With PET-OMAD-S (machine-learned potential), we obtain for B3As2N (Cmc21, orthorhombic) a unit cell volume (Z = 4) of 253.2 Å³ and a volume per atom of 10.55 Å³.
With r2SCAN, we obtain for CaIr2As2 (I4/mmm) a unit cell volume of 190.3 Å³ and a number of formula units Z of 2.